compound & symmetry & case & theory & result \\
\hline
cubic K2NaGaH6 (potassium sodium gallium hydride) & Fm-3m & - & SG4 & maximum zone-centre phonon frequency ω_max of the modelled cell 1512 cm⁻¹; ν_VRH 0.190; aggregate compressional wave velocity V_P 5.029 km/s; speed of sound (shear waves, polycrystal) 3.113 km/s; Debye characteristic temperature from elastic data 434.9 K \\
orthorhombic Eu3FeO6 (europium iron oxide) & Cmc21 & - & r2SCAN+U & ferroelectric switching barrier (upper bound) 187 meV/atom \\
Ga3AlN2As2 & Cm & (010) surface, 8.9 Å film & r2SCAN meta-GGA & mean nearest-neighbour distance 2.034 angstrom; height difference between the highest and lowest nuclei in the film 8.315 angstrom; smallest interatomic separation 1.822 angstrom \\
orthorhombic intermetallic Ti6Co2Ni & Fmmm & - & r2SCAN + spin-orbit coupling & net spin magnetization 0.14 T \\